Simulation summary

r2SCAN run on LuOSe [#12] finished: net magnetic moment = 0.00 μB per formula unit
PBEsol run on PtFe3 [#123] finished: net magnetic moment = 8.57 μB per formula unit
r2SCAN run on HfMnGe [P-62m] finished: net magnetic moment = 2.81 μB per formula unit
r²SCAN+rVV10 run on Li3MnPS [#129] finished: net magnetic moment = 0.00 μB per formula unit
HISS run on Mn2Fe3GaS8 [#166] (remark: another spin order may be lower) finished: net magnetic moment = 13.00 μB per formula unit
PBE+U run on VO [#139] finished: net magnetic moment = 0.00 μB per formula unit
r²SCAN+rVV10 run on Ir4Ge3Sb6Se3 [#148] finished: net magnetic moment = 0.00 μB per formula unit
r2SCAN run on BaUTe4 [#12] finished: net magnetic moment = 2.65 μB per formula unit
r²SCAN+U+rVV10 run on FeReF7 [#4] finished: net magnetic moment = 0.00 μB per formula unit
r2SCAN run on CaSiN2 [P3121] finished: net magnetic moment = 0.00 μB per formula unit
OFR2 run on TiIrCoIn [F-43m] (remark: other calculations of this phase find no net moment) finished: net magnetic moment = 1.02 μB per formula unit
r²SCAN+SOC run on EuAg2GaGe [#107] (remark: another spin order may be lower) finished: net magnetic moment = 6.82 μB per formula unit
optB86b-vdW run on Ba3CaSi2 [#72] finished: net magnetic moment = 0.00 μB per formula unit
r²SCAN+U run on NaNi2MnO6 [R3] finished: net magnetic moment = 4.0 μB per formula unit
r2SCAN run on V2Mn2Co2GeSi [#115] finished: net magnetic moment = 2.0 μB per formula unit
r2SCAN run on PdCu3As [#11] finished: net magnetic moment = 0.00 μB per formula unit
r2SCAN run on Ni2Cu [#15] (remark: another spin order may be lower) finished: net magnetic moment = 1.18 μB per formula unit
PBEsol run on Nb3W [#225] finished: net magnetic moment = 0.00 μB per formula unit
HSE06 run on Ag2ZnGeTe4 [I-4] finished: net magnetic moment = 0.00 μB per formula unit
r²SCAN+U run on NaCuGaF6 [#15] finished: net magnetic moment = 1.00 μB per formula unit
r2SCAN run on Y5Ga2Pb13 [#123] finished: net magnetic moment = 0.00 μB per formula unit
HSEsol run on In32TeSe32S15 [#44] finished: net magnetic moment = 0.00 μB per formula unit
r2SCAN run on Rb4GeO4 [#14] finished: net magnetic moment = 0.00 μB per formula unit
r2SCAN run on Lu3CuZn2In3 [#189] finished: net magnetic moment = 0.00 μB per formula unit